formula, symmetry, case, method, remark, result
Ga5As3Se3, #8, -, r2SCAN+rVV10, -, D_calc 5.21 g/cm^3; signed distance to the hull of all other phases (positive above) 15 meV per atom; E_coh per atom 3.49 eV atom⁻¹
pyrite-type SiN2, -, -2.4% strain applied along the [001] axis, r2SCAN, -, effective mass of electrons 0.66 m0
ZnSO4·H2O, C2/c, -, r2SCAN+rVV10, -, net magnetization 0.0 μB per atom
KFe(SeO4)2, R-3, -, HSE06, -, "theoretical smallest direct band-gap energy E_g,dir 3.97 eV"
HgCd2SeS2, #36, -, r2SCAN+rVV10, -, vib. free energy (50 K) 26 meV per atom; vib. free energy (100 K) 18 meV per atom; vib. free energy (200 K) -8 meV per atom; vib. free energy (298 K) -46 meV per atom; vib. free energy (600 K) -205 meV per atom; vib. free energy (1000 K) -474 meV per atom
Pb2Mn2O5, Pnma, -, r2SCAN+U, -, b-axis electron effective mass 0.28 m0; electron effective mass along a 3.2 m0
CuNbO3, #14, Mg-on-Cu substitution, HSE06, further charges may be stable, (1+/0) CTL above the VBM 1.82 eV; (1+/0) CTL below the CBM 0.00 eV
Sc6Cu5Ga, #65, -, r2SCAN, -, wavelength of the dip in R(λ) 480 nm; minimum reflectance of the dip 34 %